| compound | space group | method | formation energy per atom [eV per atom] |
|---|---|---|---|
| NiSO3·5H2O | P1 | r2SCAN+rVV10 | -1.1 |